Simulation summary

O7 Sr1 V3 (space group Pnma)
functional: r²SCAN+U
ρ(300 K): 3.83 g cm⁻³
static bulk modulus B0: 17 GPa
bulk modulus at 0 K: 21 GPa
bulk modulus at 300 K: 23 GPa
isobaric heat capacity at 300 K: 202 J/(mol K)
specific heat (300 K): 0.575 J g⁻¹ K⁻¹

ordered PbZr0.5Ti0.5O3 (space group P4mm)
functional: r2SCAN
ρ(300 K): 7.79 g cm⁻³
static bulk modulus B0: 95 GPa
bulk modulus at 0 K: 95 GPa
bulk modulus at 300 K: 98 GPa
isobaric heat capacity at 300 K: 102.5 J/(mol K)
specific heat (300 K): 0.316 J g⁻¹ K⁻¹
expt.: PbZr0.5Ti0.5O3 (alloy): bulk modulus 76 GPa (ceramic, sample possibly porous)

SrGd2O4 (space group Pnma)
functional: r2SCAN
ρ(300 K): 7.21 g cm⁻³
static bulk modulus B0: 101 GPa
bulk modulus at 0 K: 101 GPa
bulk modulus at 300 K: 101 GPa
isobaric heat capacity at 300 K: 152.6 J/(mol K)
specific heat (300 K): 0.327 J g⁻¹ K⁻¹

B1 Mg1 Na1 O3 (space group C2/c)
functional: r2SCAN
ρ(300 K): 2.91 g cm⁻³
static bulk modulus B0: 94 GPa
bulk modulus at 0 K: 89 GPa
bulk modulus at 300 K: 85 GPa
isobaric heat capacity at 300 K: 104.4 J/(mol K)
specific heat (300 K): 0.986 J g⁻¹ K⁻¹